Formula, Space group, Theory, Result
CuNiC4N4, Cmcm, rVV10, unit-cell volume (40 atoms) 609.8 Å³
Na2TiTeO6, R3, HSE, "unit-cell volume (hexagonal axes, 30 atoms) 373.2 Å³"
Mn3SeI7, P3m1, r2SCAN+U+rVV10, unit-cell volume (Z = 1) 352.8 Å³
MoHfN2, P-6m2, r²SCAN, unit-cell volume 43.11 Å³; number of atoms in the cell 4